BaMgMo$_{2}$O$_{8}$ (space group P$\bar{3}$m1) | HSE06 | calculated VBM–CBM gap: 5.87 eV
PdS$_{3}$Sr$_{2}$ (space group Immm) | r²SCAN | density of states within about 0.2 eV of the Fermi energy: 0.286 states/eV per atom
zinc tin diphosphide (ZnSnP$_{2}$) (space group I$\bar{4}$2d), with the lattice vectors of ZnSnAs$_{2}$ | GGA-PBE | arithmetic mean of the Voigt and Reuss shear moduli: 33.09 GPa | VRH-averaged elastic modulus E: 75.52 GPa | elastic modulus C$_{11}$: 67.82 GPa | elastic modulus C$_{12}$: 18.35 GPa | elastic modulus C$_{13}$: 18.32 GPa | elastic modulus C$_{33}$: 70.27 GPa
Cs$_{3}$F$_{7}$Ti (space group P4/mbm) | r²SCAN | magnetic moment per atom: 0.00 μB per atom
GePdRu (space group F$\bar{4}$3m) | PET-OMat-S (machine-learned potential) | bulk modulus B: 171 GPa
Al4PAsSb2 (space group I-42m) | GGA-PBEsol | speed of sound (shear waves, polycrystal): 3.021 km/s | θ$_{D}$^el: 341.2 K
high-cristobalite aluminium orthophosphate | r²SCAN | bulk modulus B: 129 GPa; vs experiment: AlPO4 (phase not stated): bulk modulus 36 GPa
Ca5O(O2)4 (space group R-3m) | HSE06 | ΔH$_{f}$: -2.04 eV per atom
lonsdaleite elemental silicon | GGA-PBE | calculated direct gap E$_{g}$,dir: 1.118 eV; vs experiment: Si (Fd-3m): smallest direct gap 3.5 eV (single crystal, approximate)
As$_{6}$Mg$_{7}$Sr$_{2}$ (space group P2/m) | the Wannier-Mott model (on r²SCAN's masses and permittivity) | exciton Bohr radius (Wannier-Mott model): 22.5 Å | exciton binding energy in the hydrogenic Wannier model: 0.043 eV
PtTa$_{2}$W (space group P4/mmm) | r²SCAN | elastic modulus C$_{13}$: 227.9 GPa | elastic modulus C$_{33}$: 335.4 GPa | elastic modulus C$_{44}$: 107.6 GPa | polarization-averaged intraband plasma energy: 4.988 eV | intraband plasma frequency ω$_{p}$ (E ∥ ab): 4.966 eV | ħω_p,c: 5.032 eV
α-AgVO3 (space group C2/c) | G0W0 with the Bethe-Salpeter equation (from r²SCAN) | lowest direct excitonic transition energy from G₀W₀ and the Bethe–Salpeter equation: 2.90 eV | calculated exciton binding energy E$_{b}$ accounted for in the optical band gap: 0.61 eV
InTi$_{2}$V (space group P4$_{2}$/mmc) | GGA-PBE | magnetic moment per atom: 0.00 μB per atom
Se$_{2}$TaTl$_{3}$ (space group P$\bar{6}$m2) | r²SCAN+rVV10 | spectral width of the hyperbolic region: 0.00 eV | C* value in CIELAB colour space: 1 | L*: 79 | CIELAB a*: 1 | colour coordinate b*: 1 | smallest principal plasma frequency ħω_p: 2.77 eV
TiMn (space group Pm-3m), double counting: fixed, kelvin: 600 | PBEsol+DMFT at 600 K with a fixed double counting | magnetic-ion contribution to the states at the poorer edge of the DMFT gap (0 if there is no gap or a wide band sets it): 0.0 %
Ag$_{3}$Ga (space group P$\bar{3}$m1) | GGA-PBEsol | intrinsic resistivity at 300 K: 5.8 μΩ cm
Ga$_{2}$MoTiZr$_{2}$ (space group Immm) | r²SCAN | α²F-weighted log-average phonon energy from r2SCAN: 17.2 meV | defect-free London length λ$_{L}$ with the r2SCAN functional: 55 nm | ξ$_{0}$ (clean limit): 442 nm | λ⟨ω²⟩ (r2SCAN): 192 meV²
Na3Sc(BO3)2 (space group Pnnm) | r²SCAN | high-frequency relative permittivity: 2.78 | minimum optical phonon frequency at q = 0: -132 1/cm | ω$_{max}$(Γ) with LO–TO splitting: 1418 1/cm
AsBeNaNi$_{2}$ (space group P4/nmm) | r²SCAN+rVV10 (remark: the magnetic order is undecided) | magnetic moment per atom: 0.00 μB per atom
F$_{4}$GaTl (space group I4/mcm) | r²SCAN | ρ: 6.59 g/cm^3 | E$_{compound}$ − E$_{competing}$ phases: 9 meV/atom | cohesive energy: 4.03 eV per atom
wurtzite GeSi, +1.2% equibiaxial strain in (11$\bar{2}$0) | PET-OMAD-S (machine-learned potential) | volume: 21.6 Å^3/atom
AgCl$_{2}$Li (space group R$\bar{3}$m), uniaxially strained by -3% along [0001] | r²SCAN+rVV10 | directional harmonic mean hole mass ⟨1/m$_{h}$*⟩⁻¹: 1.046 m₀ | elastic strain energy: 2.115 meV/atom | uniaxial stress σ (positive in tension): -1.115 GPa
AlBNP (space group P3m1), uniaxially strained by -0.5% along [11$\bar{2}$0] | GGA-PBE | volume: 11.6 Å^3/atom
Cu$_{3}$Pt$_{2}$ (space group P$\bar{3}$m1) | GGA-PBE (remark: doubtful) | density of states within about 0.2 eV of the Fermi energy: 0.708 states/eV per atom
P$_{15}$Ti$_{8}$ (space group Pm) | r²SCAN | magnetic moment per atom: 0.00 μB per atom
H$_{2}$Na$_{4}$O (space group R$\bar{3}$m) | rev-vdW-DF2 | magnetic moment per atom: 0.00 μB per atom
3C-carborundum (space group F$\bar{4}$3m), -1.2% equibiaxial strain in (001) | GFN1-xTB (tight binding) (remark: doubtful) | directional harmonic mean hole mass ⟨1/m$_{h}$*⟩⁻¹: 0.727 m₀; vs experiment: unstrained SiC (3C, F-43m): hole mass 0.45 m_e
antifluorite dipotassium monosulfide | HSE06 | calculated smallest direct gap: 3.48 eV | ρ: 1.80 g/cm^3 | E$_{compound}$ − E$_{competing}$ phases: -189 meV/atom; vs experiment: density 1.74 g/cm³
L10 GaTi | GGA-PBE | volume: 15.8 Å^3/atom
N$_{2}$Ti$_{3}$Zr (space group Amm2) | GGA-PBEsol | bulk modulus B: 208 GPa
Br$_{2}$OSr (space group R3m) | r²SCAN | ρ: 3.81 g/cm^3 | E$_{compound}$ − E$_{competing}$ phases: 98 meV/atom | cohesive energy: 3.55 eV per atom
CaCdP8 (space group P1) | r²SCAN | magnetic moment per atom: 0.00 μB per atom